Calculated properties

1. L21 Ni2MnIn: PBE unit cell volume 222.6 Å³, number of formula units Z 4
2. orthorhombic AgCuCoSn (Pmm2): r2SCAN unit cell volume (8 atoms) 119.5 Å³, volume per atom 14.93 Å³
3. La2MnAlO6 (C2/m): MACE-MPA-0 (machine-learned potential) unit cell volume 239.1 Å³, number of formula units Z 2, volume per atom 11.96 Å³
4. tetragonal SmPdSb2 (P4/nmm): r2SCAN unit cell volume (Z = 2) 194.6 Å³
5. Ba2Au3InGa4 (P-4m2): r2SCAN unit cell volume (Z = 1) 233.7 Å³, volume per atom 23.37 Å³
6. monoclinic Ca2MnTaO6 (P2_1/m): SevenNet-0 (machine-learned potential) unit cell volume 243.9 Å³, number of formula units Z 2
7. triclinic Rb6PtGe2O2S6 (P-1): rev-vdW-DF2 unit cell volume 449.0 Å³, number of formula units Z 1
8. tetragonal CsSn4Bi3 (P4/mmm): r2SCAN+SOC unit cell volume 301.5 Å³, number of formula units Z 1, volume per atom 37.69 Å³
9. monoclinic BaCaAu2AsP (C2/m): PBEsol unit cell volume 556.1 Å³, number of formula units Z 4
10. monoclinic CaMgAu4 (C2/m): r2SCAN unit cell volume 236.4 Å³, number of atoms in the cell 12
11. hexagonal Pd2Te (P6_3/mmc): HSE06 unit cell volume 115.6 Å³, number of atoms in the cell 6, volume per atom 19.27 Å³
12. orthorhombic MgCuHfO4 (Imma): MACE-MPA-0 (machine-learned potential) unit cell volume (Z = 4) 329.1 Å³, volume per atom 11.75 Å³
13. alpha-Bi2O3 (P21/c): r2SCANh unit cell volume 333.4 Å³, number of atoms in the cell 20
14. RhNi2Zn3 (P4/mmm): r2SCAN+rVV10 unit cell volume 72.08 Å³, number of formula units Z 1, volume per atom 12.01 Å³
15. cubic RhPdZnGa (F-43m): PBEsol unit cell volume (Z = 4) 216.8 Å³
16. rhombohedral Ga2SeS (R3m): PET-OMAD-S+D3(BJ) (machine-learned potential) unit cell volume (hexagonal axes) 257.3 Å³, number of formula units Z 3